DFT results

phonons at Γ and the response to a field (r²SCAN) run on Hf1 N2 Zn1 [No. 156] finished: static relative permittivity supplied to AMSET = 33.9, ħω_po = 76 meV
DFT (r2SCAN) run on La3 Si3 Zn1 [No. 44] finished: intraband plasma frequency = 1.74 eV, root-mean-square Fermi velocity = 2.51 ×10⁵ m/s, bulk resistivity × electron mean free path = 44.2 ×10⁻¹⁶ Ω m², lowest free-carrier plasma energy = 0.61 eV, largest principal plasma frequency = 2.69 eV, ρλ along the most favorable axis = 19.5 ×10⁻¹⁶ Ω m²
DFT (r2SCAN) run on Hf2 N2 O1 [No. 1] finished: energy above hull (E_hull) = 0.0 meV/atom, cohesive energy of the solid = 7.50 eV atom⁻¹, mass density = 10.49 g cm⁻³, heat of formation with spin-orbit effects included = -2.465 eV atom⁻¹
r²SCAN+U+rVV10 run on Al2 Br4 I4 Mn1 [No. 12] finished: Curie-Weiss temperature θ_CW = -3.0 K